Computed values

compound & symmetry & functional & remark & result \\
\hline
TiInCuS4 & P4122 & r2SCAN+rVV10 & - & total magnetic moment 0.00 μB per formula unit \\
CoCaBO4 & Ccc2 & PBE+U & - & magnetic moment 0.00 μB/formula unit \\
Cr2Pd3Pt3 & Fmmm & HSE06 & another spin order may be lower & net magnetic moment per formula unit 6.06 μB \\
Hf17Ge18 & P21 & r2SCAN & - & net magnetic moment per formula unit 0.00 μB \\
TbNaO2 & I41/amd & PBEsol & other calculations of this phase find no net moment & net magnetic moment per formula unit 6.0 μB \\
Pd3La4Sb8 & P-42m & PBE & - & total magnetic moment per formula unit 0.00 μB \\
NaGeB3 & Pm & r2SCAN & - & net magnetic moment 0.00 μB per formula unit \\
Bi2TeS2 & Pnma & r2SCAN+D4 & - & net moment per formula unit 0.00 μB \\
NiFeSi2O6 & C2/c & r2SCAN+U & - & net magnetic moment 0.00 μB per formula unit \\
Ba2MgSi2 & Cmcm & r2SCAN & - & magnetic moment per formula unit 0.00 μB \\
GaCa48Ge7O64 & Fm-3m & r2SCAN & - & net moment 0.00 μB per formula unit \\
AuNpN & P4/nmm & r2SCAN & - & net moment 2.97 μB/formula unit \\
Rh2Y3Ge & C2/c & r2SCAN & - & magnetic moment 0.00 μB/formula unit \\
Al4V2O9 & P-3c1 & r2SCANh & - & total spin moment 0.00 μB/formula unit \\
Ga6Ni5Mn & Immm & PBEsol & not the ground state & total spin moment 1.80 μB/formula unit \\
ReThB4 & Cmmm & r2SCAN & - & total spin moment 0.00 μB per formula unit \\
hafnium(IV) oxide (HfO2) & Pbcn & r2SCAN+rVV10 & - & net moment 0.00 μB per formula unit \\
Sn3Ag5Co4 & P3m1 & PBE & another spin order may be lower & magnetic moment per formula unit 4.69 μB \\
Mo5Cr2LuO12 & P1 & r2SCAN+U & the magnetic order is undecided & net magnetic moment per formula unit 3.0 μB \\
Mo2VS4 & C2/m & r2SCAN & - & magnetic moment per formula unit 0.00 μB \\
TcAgNaCl6 & P-31c & r2SCAN & - & magnetic moment 0.00 μB/formula unit \\
V2Cs4O7 & C2/m & r2SCAN & - & net moment 0.00 μB/formula unit \\
IrCa2H5 & I4mm & r2SCAN & - & total magnetic moment 0.00 μB/formula unit \\
InBiS2 & Pmc21 & r2SCAN+rVV10 & - & total spin moment 0.00 μB/formula unit \\
BaSc4Ir4 & P4/nmm & r2SCAN & - & net moment 0.00 μB/formula unit \\
NbNi3Li3O8 & C2/m & r2SCAN & - & magnetic moment 0.00 μB per formula unit \\
SrCs2O2 & R-3m & r2SCAN & - & total magnetic moment per formula unit 0.00 μB \\
U8PtSb8Te7 & I4mm & r2SCAN+rVV10 & - & net magnetic moment 21.70 μB per formula unit \\
Pd3FeTl2S6 & P-3m1 & r2SCAN & - & net moment per formula unit 0.00 μB \\
HfNBr & Pmmn & PBE & - & net moment 0.00 μB/formula unit \\
HgRuSr2O6 & C2/m & PBEsol+SOC & another spin order may be lower & total magnetic moment 1.98 μB per formula unit \\
YOI & P4/nmm & HSE06+D3 & - & total spin moment 0.00 μB per formula unit \\